First-principles data

La2RhCu4Ga3 (space group P-4m2, No. 115)
functional: DFT (r2SCAN)
ε_2^inter(3 eV): 9.2
ε_2^inter(5 eV): 7.2